crystal; symmetry; functional; result
Ta3ZrSi4; Pmm2; GGA-PBE; "volume of the conventional unit cell 133.0 Å³; number of atoms in the cell 8"
ZrGeSiO6; P2; GGA-PBEsol; conventional cell volume (Z = 1) 164.4 Å³